DFT results

Formula  Symmetry  Functional  Remark  Result  expt.
Sb0.35Se0.65 glass  -  r2SCAN+rVV10  -  mass density 5.13 g/cm3  -
V11Co3  P6/mmm  r2SCAN  -  ρ 6.93 g/cm3; atomisation energy per atom 4.69 eV atom⁻¹; electronic DOS g(EF) 0.825 per eV per atom  -
Sr3O2(SO4)  P-1, #2  r2SCAN  -  ρ 4.26 g/cm3; energy relative to competing phases 43 meV per atom; atomisation energy per atom 5.14 eV atom⁻¹  -
terbium sesquioxide  C2/m, #12  r2SCAN  -  ρ 8.70 g/cm3; energy relative to competing phases 25 meV per atom  density = 8.561 g/cm³ (monoclinic)
Sr5As2S2  P21/c, #14  r2SCAN  -  ρ 4.06 g/cm3; energy relative to competing phases 19 meV per atom; atomisation energy per atom 4.12 eV atom⁻¹  -
Li2WTcO6  R3, #146  r2SCAN+U  -  ρ 6.00 g/cm3; energy relative to competing phases 85 meV per atom  -
In0.54Al0.25W0.12Zn0.09O1.635 glass  -  r2SCAN+rVV10  a learned potential made the glass  mass density 6.052 g/cm3; tensile modulus 97.887 GPa; average cation CN 5.250; average bond length 2.031 Å; formation energy per atom -2.189 eV atom⁻¹  -
CuCd2AlTe4  I-42m, #121  r2SCAN+rVV10  -  ρ 5.60 g/cm3; energy relative to competing phases 14 meV per atom; atomisation energy per atom 3.01 eV atom⁻¹  -
Ni2WO6  P312, #149  r2SCAN+U  -  ρ 7.20 g/cm3; energy relative to competing phases 155 meV per atom  -
Fe2Pt2O7  C2/c, #15  r2SCAN+U  -  ρ 8.86 g/cm3; energy relative to competing phases 70 meV per atom  -
Hf0.72Sr0.28O1.72 glass  -  r2SCAN+rVV10  a learned potential made the glass  mass density 7.87 g/cm3  -
Ge2SSe3  C2/m, #12  r2SCAN+rVV10  -  ρ 5.138 g/cm3; average nearest-neighbor distance 2.496 Å; a-axis lattice constant 13.66 Å; b-axis length 3.554 Å; lattice parameter c 12.28 Å; β angle of the conventional unit cell 116.1 degrees  -